When LuNi<sub>2</sub>B<sub>2</sub>C (lutetium nickel borocarbide) (space group I4/mmm, no. 139) is calculated with Ziman's formula (on r2SCAN's electron-phonon coupling, with PBEsol's spin-orbit correction), the phonon-limited TCR at room temperature is 0.411 % per K.